Computed values

Y₂Ru₃ (space group Cmce), Mössbauer signal from 99Ru nuclei by r²SCAN -> mean isomer shift against Ru metal 0.23 mm/s
Ta₂Ru₅Si (space group Pbam), Mössbauer signal from 99Ru nuclei by r²SCAN -> mean isomer shift against Ru metal -0.15 mm/s
Zr5Ru6Al (space group Immm), 99Ru Mössbauer spectrum by r²SCAN -> mean isomer shift against Ru metal -0.15 mm/s
Ta₃Ru₂ (space group P4/mmm), Mössbauer signal from 99Ru nuclei by r²SCAN -> mean isomer shift against Ru metal -0.02 mm/s